Within r2SCAN with HSE06 band edges, F on S's site in chalcopyrite AgGaS2 (space group I-42d) is found to have a transition level above valence band (+1/-1) of 1.65 eV and a transition level below conduction band (+1/-1) of 0.60 eV.
The N_O-Cl_O associate in monoclinic zirconia (space group P21/c) was studied in DFT-HSE06 (remark: the host may rearrange around Cl_O–N_O(+2)), where its transition level above valence band (+3/+2) equals 1.81 eV, its transition level below conduction band (+3/+2) equals 3.40 eV, its transition level above valence band (+2/0) equals 1.86 eV and its transition level below conduction band (+2/0) equals 3.35 eV.